Computed values

Crystal & Symmetry & Method & Plasma frequency [eV] & Rms Fermi velocity [×10⁵ m/s] & Resistivity times mean free path [×10⁻¹⁶ Ω m²] & Lowest plasma frequency [eV] & Highest plasma frequency [eV] & Resistivity times mean free path along best axis [×10⁻¹⁶ Ω m²] \\
\hline
PdInBi & Cmcm, no. 63 & r²SCAN+rVV10 & 5.12 & 7.80 & 15.4 & 4.22 & 5.89 & 11.6 \\